At the r²SCAN+rVV10 shifted to the HSE06 gap level, RbPbCl₃ (R3̄) shows a n(0) of 1.77, a high-frequency dielectric constant ε∞ of 3.13, a 589 nm refractive index of 1.81, a long-wavelength refractive-index anisotropy of 0.017, a birefringence Δn at 589 nm of 0.020 and a Vd of 25.
According to r²SCAN+rVV10 shifted to the HSE06 gap, C₁₅H₁₅NO₆S (P1̄) has a n(0) of 1.78, a high-frequency dielectric constant ε∞ of 3.17, a 589 nm refractive index of 1.86, a long-wavelength refractive-index anisotropy of 0.492, a birefringence Δn at 589 nm of 0.625 and a Vd of 11.